{"formula": "AlSc2N3", "sg": "C2/m, no. 12", "xc": "DFT (r2SCAN)", "mean Al-site bond distance (CN = 6) [angstrom]": 2.129}